r2SCAN meta-GGA predicts that Ti2Co (I4/mmm) has a cell volume V (6 atoms) of 86.66 Å³ and a volume per atom of 14.44 Å³.
SOGGA gives VMoO2 (R-3m) a volume of the conventional unit cell (hexagonal axes) of 123.2 Å³, a number of atoms in the cell of 12 and a volume per atom of 10.26 Å³.
r2SCAN+rVV10 predicts that Bi₃SbS₂Se₄ (Cm, No. 8) has a conventional cell volume (20 atoms) of 552.5 Å³.
r2SCAN+rVV10 gives In₂BiSbS₂ (Cm, No. 8) a volume of the conventional unit cell (12 atoms) of 356.3 Å³.
GGA-PBE predicts that NbWCo₆ (P-6m2, No. 187) has a unit cell volume (Z = 1) of 94.45 Å³.
PET-MAD-S 1.6 (machine-learned potential) predicts that Cd₃Se₂Te (P6₃mc, No. 186) has a unit cell volume of 371.1 Å³ and a number of atoms in the cell of 12.
r2SCAN meta-GGA gives DyAg₅F₈ (I-4, No. 82) a conventional cell volume (28 atoms) of 379.4 Å³.
r2SCAN meta-GGA gives Ti₂TaO₃ (P4/mmm, No. 123) a volume of the conventional unit cell of 69.54 Å³ and a number of atoms in the cell of 6.
GGA-PBEsol gives KSrBi₂O₆ (I-42m, No. 121) a unit cell volume (Z = 2) of 299.0 Å³.
r2SCAN+SOC gives SrYAl₄ (I-4m2, No. 119) a conventional cell volume of 298.1 Å³ and a number of atoms in the cell of 12.
r2SCAN meta-GGA gives LiIrSi₂ (Cmcm, No. 63) a unit cell volume of 228.8 Å³ and a number of formula units Z of 4.
HSE06+D3 gives In₃AlAs₄ (P-43m, No. 215) a cell volume V of 207.0 Å³, a number of formula units Z of 1 and a volume per atom of 25.88 Å³.
GFN1-xTB (tight binding) predicts that Al3PAs2 (Cm) has a unit cell volume (24 atoms) of 515.8 Å³ and a volume per atom of 21.49 Å³.
r2SCAN+SOC predicts that HfZrRu₂P₂ (P-4m2, No. 115) has a cell volume V (6 atoms) of 105.2 Å³ and a volume per atom of 17.53 Å³.
MACE-MPA-0+D3(BJ) (machine-learned potential) predicts that cubic perovskite YAlO₃ has a cell volume V (Z = 1) of 50.04 Å³.
r2SCAN+rVV10 gives Na₃AlF₆ (P2₁/c, No. 14) a cell volume V (Z = 2) of 225.0 Å³.
r2SCAN+rVV10 predicts that LiDySe₂ (R-3m, No. 166) has a cell volume V (hexagonal axes, Z = 3) of 273.1 Å³.
r2SCAN meta-GGA predicts that Mg4NiPt3 (I4/mmm) has a unit cell volume (16 atoms) of 241.0 Å³.
r2SCAN meta-GGA gives Cs₂Pb₂S₃ (R32, No. 155) a volume of the conventional unit cell (hexagonal axes) of 889.6 Å³ and a number of formula units Z of 3.
PET-MAD-S 1.6 (machine-learned potential) gives cryolite-type Na₃LuF₆ (P2₁/c, No. 14) a volume of the unit cell of 270.1 Å³ and a number of formula units Z of 2.
SG4 predicts that HfZrPt₄Ni₂ (I4/mmm, No. 139) has a unit cell volume of 237.3 Å³ and a number of formula units Z of 2.
r2SCAN meta-GGA predicts that HfSeH₂ (R3m, No. 160) has a conventional cell volume (hexagonal axes, Z = 3) of 143.6 Å³.
r2SCAN meta-GGA gives Mo₂Ir₂C (R-3m, No. 166) a volume of the conventional unit cell (hexagonal axes, Z = 3) of 194.4 Å³.
r2SCAN meta-GGA predicts that W₃MoSe₁₂ (P4, No. 75) has a volume of the conventional unit cell of 479.6 Å³, a number of formula units Z of 1 and a volume per atom of 29.97 Å³.
r2SCAN+rVV10 predicts that HgF₂ (P4₂/mnm, No. 136) has a volume of the unit cell of 97.80 Å³ and a number of formula units Z of 2.
HSEsol gives TiPt2Al (Fm-3m) a cell volume V of 237.4 Å³ and a number of atoms in the cell of 16.
r2SCAN+rVV10 gives C₁₂H₈Br₂N₄Ni (P-1, No. 2) a unit cell volume of 653.9 Å³ and a number of atoms in the cell of 54.
MACE-MPA-0 (machine-learned potential) gives SrCa₄S₅ (C2/m, No. 12) a conventional cell volume of 486.1 Å³, a number of formula units Z of 2 and a volume per atom of 24.31 Å³.
r2SCAN meta-GGA predicts that epsilon-TiH₂ (I4/mmm, No. 139) has a volume of the unit cell (Z = 2) of 42.54 Å³ and a volume per atom of 7.090 Å³.
r2SCAN meta-GGA predicts that BaYF₅ (C2/c, No. 15) has a volume of the unit cell (28 atoms) of 596.1 Å³.
r2SCAN meta-GGA gives CdZn₄Se₄Te (Cm, No. 8) a unit cell volume of 499.7 Å³ and a number of atoms in the cell of 20.
PET-MAD-S 1.6+D3(BJ) (machine-learned potential) gives In₈Te₃Se₃S₂ (P3m1, No. 156) a unit-cell volume of 492.8 Å³ and a number of formula units Z of 1.